DFT results

crystal; symmetry; theory; unit cell volume (24 atoms) [Å³]; volume per atom [Å³]
NbMo3Se6Te2; Cm; rev-vdW-DF2; 530.2; 22.09